Computed values

Q: What does r²SCAN give for Ca2AuSn (P4/mmm) (remark: metallic, and in good metals electrons carry most of the heat)?
A: The bulk-to-shear modulus ratio is 1.87, the longitudinal speed of sound is 3.63 km/s, the sound velocity vT (shear mode) is 2.03 km/s, the average elastic wave velocity vm is 2.26 km/s, the Debye temperature θD is 228 K and the minimum lattice thermal conductivity is 0.49 W/m·K.

Task: estimate the r²SCAN result for Sr2Au4GaSn3 (P-4m2).
Answer: ε2 at 0.5 eV excluding the intraband (Drude) term 47, ε2 at 0.75 eV excluding the intraband (Drude) term 34, ε2 at 1 eV excluding the intraband (Drude) term 23, ε2 at 1.25 eV excluding the intraband (Drude) term 19, ε2 at 1.5 eV excluding the intraband (Drude) term 21 and ε2 at 2 eV excluding the intraband (Drude) term 15

Task: estimate the r²SCAN with HSE06 band edges result for Sr-site Na (NaSr) in α-strontium cyanamide (remark: further charges may be stable).
Answer: ZPL of the conduction-band-to-defect transition (initial charge state 0) 3.57 eV, dFC (electron capture, initial charge state 0) 0.89 eV, mean energy of the phonons coupled to electron capture by a center of charge 0 49 meV, lower bound to the Huang-Rhys S factor for electron capture at a centre in charge state 0 18.1, classical energy barrier to non-radiative electron capture by the defect in charge state 0 2.03 eV and PL peak position for radiative electron capture by the 0 charge state 2.68 eV

Q: What does G0W0@r²SCAN, before the exciton give for La2Ti4O11 (P63)?
A: The theoretical G₀W₀ quasiparticle gap (excitonic effects neglected) is 3.90 eV.

Task: estimate the r²SCAN result for ThRu4B4 (I41/acd).
Answer: density of states at the Fermi level 0.13 per eV per atom

Task: estimate the r²SCAN result for a neutral vacancy on the N sublattice (VN) (next to 2 Hf and 4 Ti) in HfTi3C2N2 (P4/mmm) (calculated in a cell of 32 atoms).
Answer: mean outward relaxation of the nearest neighbours around the defect 0.089 angstrom and maximum atomic displacement in the host lattice 0.110 angstrom

Q: What does r²SCAN give for Ca2Pt2ZnIn3 (Cm) (remark: metallic, and in good metals electrons carry most of the heat)?
A: The bulk-to-shear modulus ratio is 2.70, the longitudinal speed of sound is 3.55 km/s, the sound velocity vT (shear mode) is 1.77 km/s, the average elastic wave velocity vm is 1.98 km/s, the Debye temperature θD is 212 K and the minimum lattice thermal conductivity is 0.51 W/m·K.

Task: estimate the GGA-PBEsol result for NiPtGe4 (P21212) (superlattice period 2 + 2).
Answer: bulk modulus B0 126 GPa

Q: What does r²SCAN+rVV10 give for ThP2O6F2 (P-3m1)?
A: The mean atomic volume is 14.0 Å³/atom.

Q: What does r²SCAN give for ZrHg3 (Pm-3m)?
A: The stiffness matrix element C11 is 104 GPa, the stiffness matrix element C12 is 90.5 GPa and the stiffness matrix element C44 is 44.4 GPa.

Task: estimate the r²SCAN+U result for a neutral vacancy on the Sr sublattice (VSr) in Sr2MoO4 (Pbca) (strontium-rich environment).
Answer: change in net magnetic moment 2 Bohr magnetons

Q: What does r²SCAN and HSE06 give for HgCo(SCN)4 (cobalt mercury thiocyanate) (I-4)?
A: The frequency ω of the strongest infrared-active mode is 2166 cm-1, the integrated intensity of the strongest infrared absorption band is 4997 km/mol, the total integrated IR intensity is 6612 km/mol and the frequency of the highest polar LO mode is 2193 cm-1.

Q: What does r²SCAN+rVV10 with HSE06 band edges give for InS (010) [Pnnm]/TlI (010) [Cmcm]?
A: The hole barrier from the film into the substrate is -0.38 eV.

Task: estimate the strained cells' levels (r²SCAN, without spin-orbit coupling) result for chalcopyrite silver aluminium telluride (temperature: 600, bands: hse06, carriers: holes, doping: 19).
Answer: hole deformation potential 1.9 eV

Q: What does r²SCAN give for Mg3MnS4 (P2/c)?
A: The number of electrons in occupied 3d states per Mn atom is 5.3, the band center ε_3d − E_VBM of occupied Mn states is -2.53 eV, the number of electrons in occupied 3p states per S atom is 5.4 and the band center ε_3p − E_VBM of occupied S states is -2.79 eV.

Task: estimate the r²SCAN result for NdIr2Cd (Pmma) (in the unit cell of NdCo2Cd).
Answer: electronic density of states near the Fermi level (within about 0.2 eV) 0.635 states/eV per atom